crystal, symmetry, theory, result
monoclinic HfTa2C2, #12, PET-OMAD-S (machine-learned potential), unit cell volume 134.2 Å³; number of atoms in the cell 10; volume per atom 13.42 Å³
β-TaNO, -, r²SCAN+SOC, cell volume V (Z = 4) 127.8 Å³
rhombohedral Na3GeS3, #148, r²SCAN+rVV10, unit cell volume (hexagonal axes) 917.3 Å³; number of atoms in the cell 42; volume per atom 21.84 Å³
orthorhombic ErIrP, #62, GGA-PBEsol, volume of the unit cell (12 atoms) 194.9 Å³; volume per atom 16.24 Å³
orthorhombic Al3PAsSb, #20, PET-OMat-S+D3(BJ) (machine-learned potential), volume of the unit cell 569.1 Å³; number of formula units Z 4
monoclinic CdBiS2Br, #12, GGA-PBE, conventional cell volume (Z = 4) 520.6 Å³
hexagonal KBa2PCl2, #187, PET-OMat-S (machine-learned potential), unit cell volume 213.7 Å³; number of atoms in the cell 6
Cd2SSe, P3m1, PBEsol+D3(BJ), unit-cell volume (12 atoms) 310.3 Å³
Si3PCl, C2/m, r²SCAN+rVV10, cell volume V 440.6 Å³; number of formula units Z 4
RbUI4, C2/m, r²SCAN+rVV10, cell volume (Z = 2) 570.0 Å³
orthorhombic Ni8InSn2, #71, r²SCAN, unit cell volume 294.9 Å³; number of formula units Z 2
C22H15I2O6P, P1, rVV10, cell volume 545.5 Å³; number of atoms in the cell 46
monoclinic Ba2Sc4ZrNbO12, #6, GGA-PBEsol, unit cell volume 249.6 Å³; number of atoms in the cell 20
hexagonal Ti2PbCBi2, #194, r²SCAN, unit cell volume (Z = 2) 257.2 Å³; volume per atom 21.43 Å³
Cu2ZnGa2S5, C2, r²SCAN, unit cell volume 750.8 Å³; number of formula units Z 4; volume per atom 18.77 Å³
C36 NbCo2, P63/mmc, MACE-MPA-0 (machine-learned potential), unit cell volume 307.3 Å³; number of formula units Z 8
orthorhombic RbMgAuS2, #67, r²SCAN+SOC, volume of the unit cell (Z = 4) 515.5 Å³
half-Heusler LiMgP, #216, LAK, unit cell volume (12 atoms) 214.0 Å³
trigonal Mg3Cd2HgTe6, #156, GGA-PBEsol, cell volume (Z = 1) 405.8 Å³
Li2LuBiS4, C2/m, PET-MAD-S 1.6 (machine-learned potential), cell volume V 326.4 Å³; number of formula units Z 2; volume per atom 20.40 Å³
2H-aluminum monophosphide, -, GGA-PBEsol, conventional cell volume (Z = 2) 81.87 Å³
rhombohedral MnSc2HfSe6, #146, r²SCAN+rVV10, cell volume V (hexagonal axes) 708.0 Å³; number of atoms in the cell 30
tetragonal CsNaCa2Re2O10, #129, GGA-PBEsol, unit-cell volume 567.0 Å³; number of atoms in the cell 32
cubic NaMoTl2F6, #225, r²SCAN, volume of the unit cell (Z = 4) 633.1 Å³; volume per atom 15.83 Å³